DFT results

compound & symmetry & theory & result \\
\hline
Si3GeO8 & Cmmm, orthorhombic & PBEsol & unit-cell volume (24 atoms) 197.5 Å³ \\
Y3MgN & Imma, orthorhombic & r²SCAN+rVV10 & volume of the unit cell 459.8 Å³; number of formula units Z 4 \\
ceria (CeO2) & Fm-3m, cubic & r2SCAN & conventional cell volume 160.8 Å³; number of formula units Z 4; volume per atom 13.40 Å³ \\
Cs4Sn2Br3Cl9 & Cmm2, orthorhombic & r2SCAN & cell volume 1200 Å³; number of atoms in the cell 36 \\